When P6/mmm HfB2(10-11) on Pm-3m KHgF3(110) is calculated with r²SCAN+rVV10 (remark: this method failed a lab check: work of separation), the separation work is 2.61 J/m2. When P-4m2 AlInAs2(001) [zincblende (100)] on Fm-3m SrO(100) is calculated with r²SCAN+rVV10, the separation work is 0.824 J/m2, the shortest interfacial contact distance is 2.19 angstrom and the interfacial dipole is 2.35 eV.